DFT results

* Ga4AlP4Sb [Imm2], -1% biaxial strain in the (001) plane: LDA calculated lowest direct bandgap 0.692 eV
* γ-MnP₄, H interstitial: r²SCAN with HSE06 band edges donor level (0/+1) above Ev 1.08 eV, donor level (0/+1) below Ec 0.64 eV
* In₂SiSeS₂ [P1̄]: r²SCAN and r²SCAN+rVV10 static dielectric constant κ 45.0
* GaZr₆Si [Pm3̄]: PBEsol formation enthalpy -0.37 eV per atom
* InCd₂KSe₄ [I4̄2m]: sX-LDA calculated lowest direct bandgap 1.425 eV
* Ga₂Zn₃Te₆ [C2]: r²SCAN+rVV10 E_hull 12 meV per atom, atomization energy per atom 2.84 eV per atom, crystal density 5.67 g/cc, formation energy per atom including spin-orbit coupling -0.458 eV per atom
* Sc4Hf3O12 [P-1]: r²SCAN V/N 11.6 Å^3/atom
* Rb3Pb2Br3Cl4 [Imm2]: r²SCAN+rVV10 normalized first moment of the occupied Br 4p projected density of states about the VBM -2.10 eV, electron occupation of the 3p subshell per chlorine atom 5.6, normalized first moment of the occupied Cl 3p projected density of states about the VBM -2.15 eV
* PdZrGe [Pnma], CB electrons: HSE06 + SOC Seebeck coefficient at 900 K and a carrier concentration of 1e+18 cm⁻³ -18 μV K⁻¹, Seebeck coefficient at 900 K and a carrier concentration of 1e+19 cm⁻³ -20 μV K⁻¹, Seebeck coefficient at 900 K and a carrier concentration of 1e+20 cm⁻³ -32 μV K⁻¹, Seebeck coefficient at 900 K and a carrier concentration of 1e+21 cm⁻³ -70 μV K⁻¹
* LiCr3O8 [C2/m]: r²SCAN+U V/N 11.7 Å^3/atom
* Cu₃AsS₄ [Pmn2₁]: r²SCAN shifted to the HSE06 gap calculated absorption onset energy minus bandgap 0.03 eV, direct optical absorption onset E_onset at 10 μm⁻¹ 1.52 eV, coefficient of direct absorption for 589 nm light 21 per μm, ideal solar cell efficiency for a 0.5 μm thick absorber with direct absorption only 30.1 %
* ZnPd₃Mn₂ [P2/m]: r²SCAN electron occupation of the 3d subshell per manganese atom 5.4, occupied Mn 3d band center relative to the Fermi level -3.78 eV, electron occupation of the 4d subshell per palladium atom 9.5, occupied Pd 4d band center relative to the Fermi level -3.65 eV, electron occupation of the 3d subshell per zinc atom 10, occupied Zn 3d band center relative to the Fermi level -7.58 eV
* PbNa₄Ge₂S₆ [C2]: r²SCAN E_hull 0.0 meV per atom, atomization energy per atom 3.51 eV per atom, crystal density 3.55 g/cc, formation energy per atom including spin-orbit coupling -0.985 eV per atom; vs expt.: PbNa4Ge2S6 (monoclinic): density = 3.543 g/cm³ (calculated from X-ray cell)
* amorphous Zn61Sn21In18 oxide: r²SCAN with HSE06's shift (remark: a learned potential made the glass) n at 633 nm 2.096
* PbTl₂RbBr₅ [Immm]: r²SCAN+rVV10 avg. Bader vol. (Rb) 34.7 Å3, avg. Bader vol. (Tl) 34.4 Å3, avg. Bader vol. (Pb) 23.3 Å3, avg. Bader vol. (Br) 42.2 Å3
* Ge₂Te₃ [P3̄1m], temperature: 600, bands: hse06, carriers: electrons, doping: 19: r²SCAN's bands fitted to HSE06's (with spin-orbit coupling) input bandgap (HSE06+SOC) 0.70 eV
* InScBa₂O₆ [Fm3̄m]: HSE06 calculated Eg (one spin channel) 6.82 eV
* MoN₂ [P6₃/mmc], uniaxial strain ε = -2.4% along [112̄0]: PET-OMAD-S (machine-learned potential) average lattice thermal conductivity at 300 K 101.6 W/(m K), lattice thermal conductivity perpendicular to the c axis at 300 K 95.15 W/(m K), c-axis lattice thermal conductivity at 300 K 114.5 W/(m K), isotopically pure lattice thermal conductivity κ_pure at 300 K, averaged over x, y and z 142.1 W/(m K)
* Ru₂MnY₂ [Immm]: r²SCAN smallest ruthenium–ruthenium separation d_min 2.52 Å, dNN(Mn–Ru) 2.62 Å, dNN(Y–Ru) 2.93 Å
* CrB-type TaB: PBEsol + SOC energy below which phonons contribute half of the electrical resistivity at 77 K 21 meV
* Sn₂Au₂Ni [I4₁/amd]: r²SCAN ε2^inter(0.5 eV) 92, ε2^inter(0.75 eV) 62, ε2^inter(1 eV) 42, ε2^inter(1.25 eV) 28, ε2^inter(1.5 eV) 24, ε2^inter(2 eV) 16
* TaScO₄ [Cmmm], uniaxial ε_[010] = +2%, ε⊥ = 0: SevenNet-0 (machine-learned potential) strain-induced change in total energy 3.621 meV per atom, stress along the uniaxial loading direction (positive for tension) 4.534 GPa
* FeTa₃ [P4/mmm]: r²SCAN formation enthalpy -0.01 eV per atom
* AlGa₂N₃ [I4̄m2]: r²SCAN lowest zone-center optical phonon frequency (negative if imaginary) 177.8 cm⁻¹, average lattice thermal conductivity at 300 K 125.9 W/(m K), lattice thermal conductivity perpendicular to the c axis at 300 K 143.6 W/(m K), isotopically pure lattice thermal conductivity κ_pure at 300 K, averaged over x, y and z 138.8 W/(m K)